Calculated properties

r²SCAN predicts that BaTe4O9 (C2/c) has a thermal-conductivity-weighted median phonon mean free path at 300 K from r2SCAN BTE calculations of 9.7 nm and a 4ph scattering rate Γ_4ph normalised by the total rate for heat-carrying modes at 300 K (BTE with r2SCAN force constants) of 12.6 %.
r²SCAN gives AgScV2Te4 (P2/m) a thermal-conductivity-weighted median phonon mean free path at 300 K from r2SCAN BTE calculations of 3.7 nm and a 4ph scattering rate Γ_4ph normalised by the total rate for heat-carrying modes at 300 K (BTE with r2SCAN force constants) of 24.0 %.